crystal & space group & method & result \\
\hline
In$_{3}$Sc$_{2}$BN$_{6}$ & P3m1 & HSE06 hybrid DFT & volume of the unit cell (Z = 1) 131.4 Å³ \\
NiFe$_{2}$MnB$_{2}$ & Cmm2 & SevenNet-l3i5 (machine-learned potential) & volume of the unit cell 218.3 Å³; number of atoms in the cell 24; volume per atom 9.096 Å³ \\
Al$_{12}$NiCu & R-3 & TM & volume of the unit cell (hexagonal axes) 622.4 Å³; number of atoms in the cell 42; volume per atom 14.82 Å³ \\
rhombohedral Bi$_{2}$Te$_{3}$ & R-3m & rev-vdW-DF2 & volume of the unit cell (hexagonal axes, 15 atoms) 523.4 Å³ \\
HfTaNb4Ge6Sb5Te & P4mm & r2SCAN meta-GGA & volume of the unit cell (Z = 1) 350.8 Å³; volume per atom 19.49 Å³ \\
CaZn2TeO6 & R3 & DFT (PBEsol) & volume of the unit cell (hexagonal axes) 354.6 Å³; number of atoms in the cell 30 \\
SnAl$_{2}$I$_{6}$ & R3 & HSE06+D3 & volume of the unit cell (hexagonal axes) 1169 Å³; number of formula units Z 3; volume per atom 43.31 Å³ \\
Nb$_{2}$ZnCdS$_{7}$ & C2 & DFT (PBEsol) & volume of the unit cell (22 atoms) 509.3 Å³; volume per atom 23.15 Å³ \\
α-SnS & - & r2SCAN meta-GGA & volume of the unit cell 204.1 Å³; number of atoms in the cell 8 \\
In$_{4}$Sb$_{2}$Se$_{9}$ & P2$_{1}$/m & r2SCAN+rVV10 & volume of the unit cell (30 atoms) 814.2 Å³; volume per atom 27.14 Å³ \\
Zn$_{3}$Mg$_{4}$O$_{7}$ & R3m & DFT (PBE) & volume of the unit cell (hexagonal axes, Z = 3) 413.7 Å³; volume per atom 9.849 Å³ \\
PtCuAl & F-43m & EAM (force field) & volume of the unit cell (12 atoms) 187.4 Å³ \\